DFT results

LaMg<sub>6</sub>Ge<sub>2</sub> (No. 12) / r²SCAN / volume of the conventional unit cell 406.1 Å³ / number of formula units Z 2
Lu<sub>2</sub>Rh<sub>3</sub>Ge (No. 166) / r²SCAN / cell volume V (hexagonal axes) 306.5 Å³ / number of atoms in the cell 18
Cu2Ru3O8 (C2/m) / r²SCAN / unit cell volume 280.3 Å³ / number of formula units Z 2
Rh<sub>2</sub>FeSi (No. 139) / r²SCAN / cell volume (Z = 2) 103.3 Å³ / volume per atom 12.91 Å³
In (indium metal) (No. 139) / DFT-LDA / conventional cell volume 50.08 Å³ / number of atoms in the cell 2
NbV<sub>3</sub>Ru<sub>2</sub> (No. 65) / r²SCAN / volume of the conventional unit cell (Z = 2) 167.6 Å³
Na4CoP2O8 (P-1) / PBE+U / conventional cell volume (15 atoms) 185.5 Å³ / volume per atom 12.37 Å³
LiSiNO (R3m) / GGA-PBEsol / unit cell volume (hexagonal axes, 12 atoms) 114.3 Å³
FePd7Cu4 (P-3m1) / r²SCAN / unit-cell volume 164.4 Å³ / number of formula units Z 1
Ti<sub>4</sub>Ru (No. 166) / r²SCAN+D3(BJ) / volume of the unit cell (hexagonal axes) 234.1 Å³ / number of atoms in the cell 15
cubic perovskite caesium lead fluoride / DFT-LDA / unit cell volume (Z = 1) 104.0 Å³ / volume per atom 20.81 Å³
MoO3 (P4/nmm) / WC / unit cell volume 112.3 Å³ / number of atoms in the cell 8
PtCo<sub>2</sub>Pd (No. 99) / AM05 / unit-cell volume 50.65 Å³ / number of atoms in the cell 4 / volume per atom 12.66 Å³
Eu<sub>2</sub>BS<sub>3</sub>Br (No. 40) / r²SCAN / cell volume V 784.3 Å³ / number of atoms in the cell 28 / volume per atom 28.01 Å³
Ca<sub>3</sub>AgO (No. 221) / r²SCAN / volume of the unit cell 111.2 Å³ / number of atoms in the cell 5
BaWN<sub>3</sub> (No. 12) / HSE / cell volume (20 atoms) 335.2 Å³
MoWSe<sub>4</sub> (No. 187) / rev-vdW-DF2 / volume of the unit cell 123.6 Å³ / number of formula units Z 1
In<sub>2</sub>P<sub>2</sub>SnO<sub>8</sub> (No. 147) / r²SCAN+rVV10 / volume of the conventional unit cell 203.0 Å³ / number of atoms in the cell 13 / volume per atom 15.62 Å³
InGaSe2 (Pm) / PET-OMat-S+D3(BJ) (machine-learned potential) / volume of the conventional unit cell 214.2 Å³ / number of formula units Z 2
Ba2N (R-3m) / HSE06+D3(BJ) / cell volume V (hexagonal axes) 296.6 Å³ / number of atoms in the cell 9
La<sub>2</sub>Zr<sub>2</sub>O<sub>5</sub>S<sub>2</sub> (No. 139) / r²SCAN / cell volume (22 atoms) 396.0 Å³
Fe<sub>2</sub>AlS<sub>4</sub> (No. 227) / r²SCAN / conventional cell volume 1017 Å³ / number of atoms in the cell 56 / volume per atom 18.16 Å³
Co<sub>2</sub>NiSi<sub>2</sub> (No. 156) / GGA-PBEsol / volume of the unit cell (Z = 2) 123.2 Å³ / volume per atom 12.32 Å³
HfTaNiSi<sub>2</sub> (No. 119) / GGA-PBEsol / cell volume V 154.7 Å³ / number of atoms in the cell 10
W<sub>4</sub>Mo<sub>2</sub>C<sub>3</sub>Si<sub>3</sub> (No. 156) / r²SCAN / cell volume V 149.5 Å³ / number of formula units Z 1 / volume per atom 12.46 Å³
RbLuCl4 (P2/c) / r²SCAN+rVV10 / unit cell volume (12 atoms) 368.6 Å³
ScPdAgZn (F-43m) / GGA-PBEsol / volume of the unit cell (16 atoms) 258.8 Å³
Pb<sub>2</sub>NbSnO<sub>6</sub> (No. 99) / GGA-PBEsol / volume of the unit cell (Z = 1) 144.9 Å³ / volume per atom 14.49 Å³
Ni<sub>2</sub>ZrGe (No. 14) / r²SCAN / volume of the unit cell (16 atoms) 228.2 Å³
TiFe<sub>2</sub>In (No. 123) / GGA-PBEsol / unit cell volume 53.95 Å³ / number of atoms in the cell 4
WMo<sub>3</sub>Se<sub>4</sub>Te<sub>4</sub> (No. 156) / SCAN+rVV10 / conventional cell volume 274.4 Å³ / number of atoms in the cell 12 / volume per atom 22.87 Å³
CdZnTe<sub>2</sub> (No. 156) / Stillinger-Weber (force field) / unit cell volume 372.2 Å³ / number of formula units Z 3 / volume per atom 31.02 Å³